First-principles data

When the (0001) surface of Cu2Sn3 [P63/mmc] (18.8 Å film) is calculated with HSE06 hybrid DFT, the calculated E_g is 0.0 eV. We ran HISS on the potassium hexafluoroarsenate (001) surface [No. 12] (12.6 Å thick) and found that its calculated E_g is 9.6 eV. When In3Al2P4Sb [No. 160] ((0001) plane strained biaxially by +1.5%) is calculated with DFT-LDA, the calculated E_g is 0.0 eV. We ran HSE06 hybrid DFT on Se5S [No. 5] and found that its calculated E_g is 1.7 eV. When Rb2SnAs2 [No. 72] is calculated with HSE06 hybrid DFT, the calculated E_g is 1.6 eV. When NaBe4P3 [No. 166] is calculated with HSE06 hybrid DFT, the calculated E_g is 1.5 eV. We ran GW (G0W0 from r²SCAN) on TlNdS2 [No. 166] (remark: 4f levels left out) and found that its calculated E_g is 2.7 eV. We ran HSE06 hybrid DFT on Fe3(HPO4)4·4H2O [P21/c] and found that its calculated E_g is 1.9 eV.